First-principles data

With HSEsol+SOC, we obtain for Lu2TeS (R3m) a unit cell volume (hexagonal axes) of 268.4 Å³ and a number of atoms in the cell of 12.
With DFT-PBEsol, we obtain for TbCo2B2 (I4/mmm) (remark: not the ground state) a unit cell volume (10 atoms) of 112.8 Å³.
With DFT-r2SCAN, we obtain for Fe4Co3Al (R-3m) a unit cell volume (hexagonal axes, 24 atoms) of 276.5 Å³ and a volume per atom of 11.52 Å³.
Calculations on SnAsBr (P3m1) with r²SCAN+rVV10 yield a unit cell volume (3 atoms) of 95.25 Å³.
Calculations on Li3Al2GaO6 (C2/m) with vdW-DF-cx yield a unit cell volume of 206.2 Å³, a number of formula units Z of 2 and a volume per atom of 8.592 Å³.
With rVV10, we obtain for SnSe2 (R-3m) a unit cell volume (hexagonal axes) of 247.9 Å³ and a number of formula units Z of 3.
Calculations on WRuIrCo (Pmmm) with r²SCAN+rVV10 yield a unit cell volume (Z = 1) of 52.99 Å³.
With PET-MAD-S 1.6 (machine-learned potential), we obtain for MgZn2S2Se (I-4m2) a unit cell volume of 259.5 Å³, a number of formula units Z of 2 and a volume per atom of 21.62 Å³.